DFT results

r²SCAN predicts that a monoclinic AlCr2Nb3O12(011) slab in #13 has a γ_surf of 1.3 J m⁻².
r²SCAN gives a monoclinic Cs3NpO4(OH)2·3H2O(100) slab in #15 (terminated by a half layer of CsO over H) a γ_surf of 0.3 J m⁻².
r²SCAN+rVV10 gives a monoclinic InZr2Se4(001) slab in #10 a γ_surf of 0.2 J m⁻².
r²SCAN predicts that a hexagonal LiCu2Sn(10-11) slab in #194 has a γ_surf of 1.1 J m⁻².
r²SCAN predicts that the (0001) surface of Mn3SiB in P-6m2 has a γ_surf of 1.4 J m⁻².
SCAN+rVV10 gives a hexagonal Mg2RhSi(10-10) slab in #194 (10.8 Å film) (remark: doubtful: it includes the strain energy of another functional's geometry) a γ_surf of 1.9 J m⁻².
r²SCAN+rVV10 gives the (110) surface of GaTe in I4/mcm (remark: may be polar) a γ_surf of 0.5 J m⁻².
r²SCAN+rVV10 predicts that a monoclinic CaSb2F8(110) slab in #12 (terminated by F over F and Sb) has a γ_surf of 0.4 J m⁻².